First-principles data

Q: What does r²SCAN give for FeYC2 (space group No. 9)?
A: The C44 is 88.4 GPa, the C55 is 82.5 GPa, the C66 is 106 GPa, the C15 is 11.8 GPa, the C25 is 1.2 GPa and the C35 is 2.1 GPa.

Task: estimate the r²SCAN result for RuWSc2C3 (space group No. 8).
Answer: C46 -7.1 GPa

Task: estimate the r²SCAN+rVV10 result for P2Se (space group No. 11).
Answer: C11 67.6 GPa, C12 14.1 GPa, C13 7.9 GPa, C22 182 GPa, C23 10.9 GPa and C33 34.3 GPa

Q: What does r²SCAN give for AgMgC2O6 (space group No. 2)?
A: The C11 is 249 GPa, the C12 is 74.2 GPa, the C13 is 71.4 GPa, the C22 is 162 GPa, the C23 is 55.5 GPa and the C33 is 108 GPa.

Q: What does r²SCAN give for Fe2YGeC (space group No. 63)?
A: The C44 is 63.5 GPa, the C55 is 110 GPa and the C66 is 72.0 GPa.

Task: estimate the r²SCAN result for HfCuIn2 (space group P4/mmm).
Answer: C11 165 GPa, C12 76.5 GPa, C13 74.0 GPa, C33 174 GPa, C44 66.5 GPa and C66 61.9 GPa

Task: estimate the r²SCAN+U result for Ir4NiCa15O24 (space group No. 3).
Answer: C11 202 GPa, C12 89.2 GPa, C13 75.2 GPa, C22 158 GPa, C23 91.4 GPa and C33 229 GPa

Q: What does r²SCAN give for Ga2IrY (space group No. 63)?
A: The C11 is 213 GPa, the C12 is 89.9 GPa, the C13 is 121 GPa, the C22 is 159 GPa, the C23 is 57.5 GPa and the C33 is 124 GPa.

Task: estimate the r²SCAN result for ruthenarsenite (ruthenium monoarsenide).
Answer: C44 98.9 GPa, C55 78.2 GPa and C66 96.8 GPa

Q: What does r²SCAN give for AlRu2Sc3 (space group No. 123)?
A: The C11 is 217 GPa, the C12 is 74.2 GPa, the C13 is 83.1 GPa, the C33 is 164 GPa, the C44 is 59.4 GPa and the C66 is 64.9 GPa.

Q: What does r²SCAN give for IrSrN (space group No. 131)?
A: The C11 is 396 GPa, the C12 is 49.4 GPa, the C13 is 49.2 GPa, the C33 is 131 GPa, the C44 is 35.0 GPa and the C66 is 27.9 GPa.

Q: What does r²SCAN give for Sn3La5As (space group No. 193)?
A: The C11 is 115 GPa, the C12 is 34.7 GPa, the C13 is 32.3 GPa, the C33 is 63.7 GPa and the C44 is 22.7 GPa.

Q: What does r²SCAN give for BaSF6 (space group C2) (remark: elastically unstable)?
A: The C46 is -9.4 GPa.

Task: estimate the r²SCAN result for scandium orthoaluminate (space group No. 11).
Answer: C44 119 GPa, C55 73.2 GPa, C66 68.0 GPa, C15 -19.7 GPa, C25 4.6 GPa and C35 18.0 GPa

Task: estimate the r²SCAN+U result for NiV3(PO4)4 (space group Pm).
Answer: C44 63.3 GPa, C55 47.0 GPa, C66 40.7 GPa, C15 -2.3 GPa, C25 -1.9 GPa and C35 2.1 GPa

Task: estimate the r²SCAN result for ordered Ni3Sn0.5Ge0.5 (space group No. 123).
Answer: C11 285 GPa, C12 154 GPa, C13 158 GPa, C33 283 GPa, C44 112 GPa and C66 112 GPa

Task: estimate the r²SCAN result for Pd3MnO8 (space group No. 166).
Answer: C11 172 GPa, C12 63.0 GPa, C13 52.7 GPa, C33 182 GPa, C44 50.9 GPa and C14 18.0 GPa

Q: What does r²SCAN+rVV10 give for Si2C2H3Cl5 (space group No. 2)?
A: The C45 is -1.8 GPa, the C46 is -2.5 GPa and the C56 is -1.6 GPa.

Q: What does r²SCAN give for La8PdZn2 (space group C2/m)?
A: The C46 is -0.4 GPa.

Q: What does r²SCAN give for Ga7Sr2Si (space group No. 115)?
A: The C11 is 80.5 GPa, the C12 is 57.7 GPa, the C13 is 34.9 GPa, the C33 is 122 GPa, the C44 is 43.2 GPa and the C66 is 29.7 GPa.

Task: estimate the r²SCAN result for In3CuY (space group No. 107).
Answer: C11 118 GPa, C12 51.8 GPa, C13 49.3 GPa, C33 127 GPa, C44 36.1 GPa and C66 40.3 GPa

Task: estimate the r²SCAN result for CrWAsO (space group No. 129).
Answer: C11 232 GPa, C12 148 GPa, C13 63.5 GPa, C33 132 GPa, C44 19.3 GPa and C66 97.1 GPa

Task: estimate the r²SCAN result for RhMoV14 (space group No. 123).
Answer: C11 307 GPa, C12 138 GPa, C13 141 GPa and C33 297 GPa

Q: What does r²SCAN+rVV10 give for LaK2Cl5 (space group No. 62)?
A: The C11 is 31.5 GPa, the C12 is 16.9 GPa, the C13 is 10.6 GPa, the C22 is 50.6 GPa, the C23 is 20.2 GPa and the C33 is 39.0 GPa.